First-principles data

Task: estimate the r2SCAN+rVV10 result for Sr8Ag2P in C2/m.
Answer: electronic DOS at the Fermi energy 0.63 per eV per atom

Q: What does r2SCAN+U give for BaSrFe4O8 in P-31m?
A: The B0 is 95 GPa.

Task: estimate the r2SCAN with HSE06's shift result for amorphous Ge39Se61 (remark: a learned potential made the glass; this method failed a lab check: Tauc gap, between like materials).
Answer: theoretical Tauc optical gap 1.307 eV

Q: What does r2SCAN give for Zn₃(AsO₄)₂ in P2₁/c?
A: The rms displacement u_rms of O along [100] at T = 298 K is 0.106 Å, the u_rms(O) along b at 298 K is 0.105 Å and the root-mean-square displacement of oxygen along the c axis at 298 K is 0.111 Å.

Task: estimate the HSE06 result for the Sn_Bi defect in Aurivillius-phase SrBi₂Ta₂O₉ in Cmc2₁.
Answer: (1+/1-) defect level above the top of the valence band 2.42 eV and (1+/1-) defect level below the bottom of the conduction band 1.35 eV

Task: estimate the WC result for a (100)-oriented ordered K₀.₂Na₀.₈I surface in Immm (film thickness 9.2 Å) (remark: doubtful: it includes the strain energy of another functional's geometry).
Answer: specific surface energy 0.20 J m-2

Q: What does r2SCAN give for BaPr2ZnS5 in I4/mcm (remark: 4f levels left out)?
A: The E_above_hull is 5 meV atom⁻¹ and the theoretical density is 4.96 g/cm^3.

Q: What does r2SCAN give for the neutral Vac_As defect in CdSiAsP in I2₁2₁2₁ (As-rich growth conditions)?
A: The formation energy before geometry optimization is 3.27 eV and the total magnetic moment change ΔM is 1 μ_B.